Simulation summary

We ran DFT-r2SCAN on TlUO3 in Fd-3m and found that its net magnetic moment is 0.00 μB per formula unit. When Na2ZnGeO4 in Pc is calculated with r²SCANh, the net moment is 0.00 μB/formula unit. When CoPtNi2Ag4 in I4mm is calculated with DFT-HSE06 (remark: another spin order may be lower), the total magnetic moment per formula unit is 4.25 Bohr magnetons. We ran DFT-HSE06 on lithium platinate in C2/m and found that its total magnetic moment per formula unit is 0.00 Bohr magnetons. When B2 LiPd is calculated with DFT-r2SCAN, the magnetic moment is 0.00 μB/formula unit. We ran r²SCAN+rVV10 on C15 KBi2 and found that its net magnetic moment is 0.00 μB per formula unit. When ScNbO4 in I-4m2 is calculated with DFT-r2SCAN, the total spin moment is 0.00 μB/formula unit. When Cu2In2O5 in Pna21 is calculated with r²SCAN+U+rVV10, the total magnetic moment is 0.00 μB/formula unit. We ran r²SCAN+U on orthorhombic calcium manganite and found that its total spin moment per formula unit is 0.00 μB. When Ba2Fe6O11 in C2/m is calculated with r²SCAN+U, the total magnetic moment is 0.00 μB/formula unit. We ran HSEsol on MgCd24Be5Se30 in C2 and found that its magnetic moment is 0.00 μB/formula unit. When Cs5Cr2Nb3S10 in P-6m2 is calculated with r²SCAN+rVV10 (remark: the magnetic order is undecided), the total spin moment per formula unit is 5.99 μB. We ran r²SCANh on Ge2Sb2Se5 in P-3m1 and found that its magnetic moment per formula unit is 0.00 μB. When MgTi4O8 in F-43m is calculated with DFT-r2SCAN (remark: the magnetic order is undecided), the magnetic moment per formula unit is 0.00 μB. We ran r²SCAN+U on rutile NiF2 in P42/mnm and found that its net magnetic moment is 0.00 μB/formula unit. We ran PBEsol+U on TiVIr2O8 in Immm (remark: another spin order may be lower) and found that its magnetic moment per formula unit is 1.05 μB. When LaCoGe in P4/nmm is calculated with DFT-HSE06 (remark: other calculations of this phase find no net moment), the total magnetic moment is 1.85 μB/formula unit. We ran DFT-r2SCAN on Li2ScFeF7 in Imma and found that its net magnetic moment is 0.00 μB per formula unit. When Pr4PdHg in F-43m is calculated with r²SCAN+rVV10 (remark: 4f moments left out), the total magnetic moment is 0.00 μB/formula unit. We ran r²SCAN+U on CsFeCr2O8 in P-3 and found that its total magnetic moment is 0.00 μB per formula unit. We ran DFT-HSE06 on Mn4OsGe in Cmmm (remark: another spin order may be lower) and found that its total magnetic moment per formula unit is 17.30 μB. We ran DFT-HSE06 on LiSAF (LiSAF) and found that its total spin moment is 0.00 μB per formula unit. When Li3FeV4O12 in P1 is calculated with r²SCAN+U, the magnetic moment is 0.00 μB/formula unit. When FeCo2Ni2Pt in Cm is calculated with OFR2 (remark: another spin order may be lower), the magnetic moment is 7.94 μB per formula unit.